Calculated properties

r²SCAN gives RuLiKF6 in P312 an energy above the convex hull of 20 meV per atom, a cohesion energy of 4.12 eV atom⁻¹ and a crystallographic density D_x of 3.17 g/cc.
r2SCAN+rVV10 gives PaK3Te4 in Cmmm an energy above the convex hull of 32 meV per atom, a cohesion energy of 3.66 eV atom⁻¹, a crystallographic density D_x of 4.65 g/cc and a formation energy E_f calculated with spin–orbit coupling (SOC) of -1.213 eV atom⁻¹.